Simulation summary

We ran r²SCAN on Y2NiPtC (P4/mmm) and found that its Y-site V_zz is -14.2 ×10²¹ V/m², its Y quadrupolar asymmetry parameter η_Q is 0.09, its Ni-site V_zz is -5.86 ×10²¹ V/m², its Ni quadrupolar asymmetry parameter η_Q is 0.00, its Ni quadrupolar coupling constant C_Q (absolute value) is 23.0 MHz and its maximum nickel nuclear quadrupole resonance (NQR) frequency is 11.5 MHz.
When Ba2AgF8 (Immm) is calculated with r²SCAN, the modulus of rigidity (G) is 21 GPa and the tensile modulus is 55 GPa.
We ran a learned potential, on a structure that the potential relaxed and DFT didn't on Mo2CoAs3 (P63/mmc) and found that its V_MLIP (MLIP-relaxed geometry, not DFT-relaxed) is 15.16 Å3/atom, its MLFF formation energy E_form of the MLFF-optimised structure without DFT re-optimisation is -0.310 eV per atom and its MLP-predicted formation energy with respect to competing phases for a structure relaxed by the MLP only, without DFT is 21 meV atom⁻¹.
We ran r²SCAN+SOC on electrons in CuGaCOCl4 (P-1) and found that its Seebeck coefficient (1e+18 cm⁻³ doping, 900 K) is -757 μV/K, its Seebeck coefficient (1e+19 cm⁻³ doping, 900 K) is -558 μV/K, its Seebeck coefficient (1e+20 cm⁻³ doping, 900 K) is -360 μV/K and its Seebeck coefficient (1e+21 cm⁻³ doping, 900 K) is -163 μV/K.